Calculations on Ca3MgLa2Pt4 (C222) with PBEsol yield a unit-cell volume of 473.0 Å³ and a number of formula units Z of 2. With PET-OMAD-S (machine-learned potential), we obtain for Cu₂SiTe₃ (Cc, #9) a unit-cell volume of 613.7 Å³ and a number of atoms in the cell of 24. Calculations on osbornite (titanium mononitride) with revPBE yield a unit-cell volume (8 atoms) of 77.97 Å³ and a volume per atom of 9.747 Å³. With r2SCANh, we obtain for PtSi₆₄ (R3̄m, #166) a unit-cell volume (hexagonal axes) of 3898 Å³, a number of formula units Z of 3 and a volume per atom of 19.99 Å³. Calculations on Sr₂SbI (I4₁/amd, #141) with r2SCAN+rVV10 yield a unit-cell volume of 617.3 Å³ and a number of formula units Z of 4. With r²SCAN, we obtain for Cd₃MgO₄ (P3m1, #156) a unit-cell volume of 122.7 Å³, a number of formula units Z of 1 and a volume per atom of 15.34 Å³. With r²SCAN, we obtain for Ti₄MgN₅ (Immm, #71) a unit-cell volume of 190.4 Å³ and a number of formula units Z of 2. Calculations on Zn₂Ru₂CaB (P4/mmm, #123) with AM05 yield a unit-cell volume (6 atoms) of 92.73 Å³ and a volume per atom of 15.45 Å³. With HSE06, we obtain for MgSnO3 (Cmcm) a unit-cell volume (Z = 4) of 215.7 Å³. Calculations on RhPd2 (P-3m1) with PBEsol yield a unit-cell volume of 42.57 Å³ and a number of atoms in the cell of 3. With PET-OMAD-S (machine-learned potential), we obtain for ZrN (P63/mmc) a unit-cell volume of 46.93 Å³ and a number of atoms in the cell of 4. With vdW-DF-cx, we obtain for AsS₃ (P6, #168) a unit-cell volume of 228.1 Å³ and a number of atoms in the cell of 8. Calculations on Sn4STe3 (R-3m) with PBEsol yield a unit-cell volume (hexagonal axes) of 695.4 Å³ and a number of formula units Z of 3. With SevenNet-0 (machine-learned potential), we obtain for Hf₂N₂Te (P3̄m1, #164) a unit-cell volume (Z = 1) of 81.88 Å³. Calculations on rocksalt magnesium selenide with MACE-MPA-0 (machine-learned potential) yield a unit-cell volume (8 atoms) of 166.4 Å³. With MS2, we obtain for LuHf (P6̄m2, #187) a unit-cell volume (Z = 1) of 48.23 Å³. With r2SCAN+D4, we obtain for AlSiS (R3̄m, #166) a unit-cell volume (hexagonal axes, Z = 6) of 386.1 Å³. Calculations on CrAuCuO₅ (P1̄, #2) with r2SCAN+U yield a unit-cell volume of 254.9 Å³ and a number of formula units Z of 2. Calculations on HfBa₂Se₄ (I4/mmm, #139) with PBEsol yield a unit-cell volume (14 atoms) of 421.9 Å³. Calculations on ordered Sn₀.₂₅Si₀.₂₅Ge₀.₅ (P3m1, #156) with PET-MAD-S 1.6 (machine-learned potential) yield a unit-cell volume (8 atoms) of 201.1 Å³. Calculations on Ti3Mo3Ge2 (R32) with r2SCAN+rVV10 yield a unit-cell volume (hexagonal axes) of 364.3 Å³ and a number of formula units Z of 3. Calculations on Nb2Mo3 (R-3m) with MACE-MPA-0 (machine-learned potential) yield a unit-cell volume (hexagonal axes, Z = 3) of 249.0 Å³ and a volume per atom of 16.60 Å³. Calculations on AgNi₃Si₆ (R3̄m, #166) with r²SCAN yield a unit-cell volume (hexagonal axes, Z = 3) of 414.3 Å³. With SOGGA, we obtain for AuIrV₃Nb₃ (R3, #146) a unit-cell volume (hexagonal axes) of 364.5 Å³ and a number of formula units Z of 3.